Simulation summary

WAu2Ag (space group P4/mmm) by vdW-DF3-opt1 => unit cell volume (Z = 1) 66.36 Å³
Mn3AuN (space group P-4m2) by DFT-PBEsol => unit cell volume 58.34 Å³, number of formula units Z 1
monoclinic Zn$_{16}$Se$_{15}$I (space group Cm) by r²SCANh => unit cell volume 1510 Å³, number of atoms in the cell 64
monoclinic Sn$_{2}$Mn$_{3}$Co$_{3}$O$_{16}$ (space group Cm) by r²SCAN+U => unit cell volume 515.0 Å³, number of formula units Z 2, volume per atom 10.73 Å³
cubic HgCsBr$_{3}$ (space group Pm$\bar{3}$m) by PBE+D3(BJ) => unit cell volume 176.2 Å³, number of atoms in the cell 5, volume per atom 35.24 Å³
YNb3C3 (space group P42/mnm) by DFT-r2SCAN => unit cell volume (28 atoms) 396.5 Å³, volume per atom 14.16 Å³
HT-LCO by DFT-PBEsol => unit cell volume (hexagonal axes, Z = 3) 96.50 Å³
rhombohedral Na$_{3}$Li(SO$_{4}$)$_{2}$·6H$_{2}$O (space group R3c) by vdW-DF2 => unit cell volume (hexagonal axes, 192 atoms) 1920 Å³, volume per atom 10.00 Å³